DFT results

At the r2SCAN level, tetragonal Al1 Ni1 Zn2 in P4/mmm, no. 123 shows a density of 7.02 g/cc, an energy relative to competing phases of 132 meV/atom, a cohesive energy (E_coh) of 3.02 eV/atom and a DOS at the Fermi level of 0.25 per eV per atom.
According to r2SCAN, trigonal Al2 Si2 Zn1 in P-3m1, no. 164 has a density of 3.26 g/cc, an energy relative to competing phases of 199 meV/atom, a cohesive energy (E_coh) of 3.40 eV/atom and a DOS at the Fermi level of 0.22 per eV per atom.
According to r2SCAN, cubic lead(II) oxide in Pm-3m, no. 221 has a density of 11.51 g/cc, a ⟨dNN⟩ of 2.755 Å, a unit cell dimension a of 3.181 Å and an average nearest-neighbor distance at the 8-coordinate Pb site of 2.755 Å. In experiments on PbO (litharge, tetragonal, P4/nmm), the density is 9.14 g/cm³ (specific gravity).
At the r2SCAN level, tetragonal Pd8 Y1 in I4/mmm, no. 139 shows a density of 10.89 g/cc, an energy relative to competing phases of 3 meV/atom, a cohesive energy (E_coh) of 4.50 eV/atom and a DOS at the Fermi level of 1.05 per eV per atom.
At the r2SCAN level, Gd2OSe2 in Pnma shows a density of 7.14 g/cc, an energy relative to competing phases of 0 meV/atom and a cohesive energy (E_coh) of 5.93 eV/atom.
At the r2SCAN+rVV10 level, amorphous As19Sb22Se59 (remark: a learned potential made the glass) shows a density of 4.87 g/cc.
According to r2SCAN+rVV10, rhombohedral ordered GeTe0.5S0.5 in R3m, no. 160 has a density of 5.33 g/cc and a cohesive energy (E_coh) of 3.51 eV/atom.
At the r2SCAN+U level, cubic Cr1 Mn1 O6 Sr2 in Fm-3m, no. 225 shows a density of 5.68 g/cc.